Cr$_{4}$LaO$_{12}$Y$_{3}$ (space group Pm) was studied in HSE06, where its calculated band gap equals 4.39 eV.